First-principles data

Compound  Space group  Theory  Result
Mg-Co-Rh compound MgCoRh2  P4/mmm  DFT-r2SCAN  interband ε2 (0.5 eV) 25; interband ε2 (0.75 eV) 24; interband ε2 (1 eV) 34; interband ε2 (1.25 eV) 44; interband ε2 (1.5 eV) 45; interband ε2 (2 eV) 28
strontium nickel silver arsenide Sr2NiAgAs2  P-6m2  DFT-r2SCAN  interband ε2 (3 eV) 9.1; interband ε2 (5 eV) 6.4
Ti-Pd-Bi compound TiPd2Bi  P4/mmm  DFT-r2SCAN  interband ε2 (3 eV) 15; interband ε2 (5 eV) 12
Ba-In-Bi compound Ba3In9Bi2  Immm  DFT-r2SCAN  interband ε2 (3 eV) 14; interband ε2 (5 eV) 4.2
Sr2CaAu2  P4/mbm  DFT-r2SCAN  interband ε2 (3 eV) 1.9; interband ε2 (5 eV) 3.7
Y-Mg-Zn compound Y3Mg2Zn  P4/mmm  DFT-r2SCAN  interband ε2 (3 eV) 11; interband ε2 (5 eV) 4.6
palladium boride Pd3B  Imm2  DFT-r2SCAN  interband ε2 (0.5 eV) 42; interband ε2 (0.75 eV) 46; interband ε2 (1 eV) 43; interband ε2 (1.25 eV) 29; interband ε2 (1.5 eV) 26; interband ε2 (2 eV) 17
ordered Mg2.5Zn0.5Rh2  P4/mmm  DFT-r2SCAN  interband ε2 (3 eV) 8.9; interband ε2 (5 eV) 4.9